First-principles data

1. CdZnSi2P4 (I-4): Boltzmann equation in r²SCAN wave-like tunneling fraction of the lattice thermal conductivity at 300 K from the Boltzmann transport equation with r2SCAN 0.64 %, ratio of κL in the most conductive direction to that in the least conductive at 300 K (Boltzmann transport, r²SCAN) 1.05, minimum over directions of the lattice thermal conductivity κl at 300 K from r2SCAN Boltzmann transport 14.79 W/mK, r2SCAN BTE mode-averaged phonon linewidth normalized by frequency at 300 K 0.74 %, r2SCAN BTE lattice thermal conductivity at 300 K, averaged over x, y and z 15.33 W/mK, r²SCAN κl,avg at T = 300 K and grain size d = 20 nm 2.28 W/mK
2. As12 Sn3 Sr14 (R3): Boltzmann equation in r²SCAN wave-like tunneling fraction of the lattice thermal conductivity at 300 K from the Boltzmann transport equation with r2SCAN 26.66 %, ratio of κL in the most conductive direction to that in the least conductive at 300 K (Boltzmann transport, r²SCAN) 1.06, smallest principal value of the lattice thermal conductivity tensor at 300 K calculated with the r²SCAN functional 0.85 W/mK, r2SCAN BTE mode-averaged phonon linewidth normalized by frequency at 300 K 2.19 %, r2SCAN BTE lattice thermal conductivity at 300 K, averaged over x, y and z 0.88 W/mK
3. stannite Cu₂CdSiTe₄: Boltzmann equation in r²SCAN wave-like tunneling fraction of the lattice thermal conductivity at 300 K from the Boltzmann transport equation with r2SCAN 1.96 %, ratio of κL in the most conductive direction to that in the least conductive at 300 K (Boltzmann transport, r²SCAN) 1.28, minimum over directions of the lattice thermal conductivity κl at 300 K from r2SCAN Boltzmann transport 4.12 W/mK, r2SCAN BTE mode-averaged phonon linewidth normalized by frequency at 300 K 1.50 %, r2SCAN BTE lattice thermal conductivity at 300 K, averaged over x, y and z 4.89 W/mK
4. AgAlTe2 (I-42d): Boltzmann equation in r²SCAN+rVV10 wave-like tunneling fraction of the lattice thermal conductivity at 300 K from the Boltzmann transport equation with r2SCAN 5.58 %, ratio of κL in the most conductive direction to that in the least conductive at 300 K (Boltzmann transport, r²SCAN) 1.11, minimum over directions of the lattice thermal conductivity κl at 300 K from r2SCAN Boltzmann transport 1.43 W/mK, mean relative phonon linewidth at 300 K (dispersion-corrected r2SCAN) 2.7 %, r2SCAN BTE lattice thermal conductivity at 300 K, averaged over x, y and z 1.53 W/mK
5. CaCd2O3 (Cmcm): Boltzmann equation in r²SCAN wave-like tunneling fraction of the lattice thermal conductivity at 300 K from the Boltzmann transport equation with r2SCAN 1.91 %, ratio of κL in the most conductive direction to that in the least conductive at 300 K (Boltzmann transport, r²SCAN) 2.38, minimum over directions of the lattice thermal conductivity κl at 300 K from r2SCAN Boltzmann transport 7.92 W/mK, r2SCAN BTE mode-averaged phonon linewidth normalized by frequency at 300 K 2.69 %, r2SCAN BTE lattice thermal conductivity at 300 K, averaged over x, y and z 11.60 W/mK